First-principles data

Ce5ThN6 (C2/m, No. 12); r2SCAN; mean atomic volume: 16.7 Å³ per atom
Ge4SSeTe2 (R3m), -0.5% biaxial strain in the (0001) plane; HSE12s; mean atomic volume: 24.6 Å³ per atom
Y3Ge5 (P-62c, No. 190); r2SCAN; mean atomic volume: 21.5 Å³ per atom
YSeCl (Pmmn, No. 59); optPBE-vdW; mean atomic volume: 29.4 Å³ per atom